Simulation summary

Within r2SCAN+U, Fe4O10Sr5 in I4/mmm, No. 139 is found to have a volume of the unit cell of 527.4 Å³ and a number of atoms in the cell of 38.
ClN2YZr in P3m1, No. 156 was studied in PBE, where its volume of the unit cell (5 atoms) equals 89.10 Å³.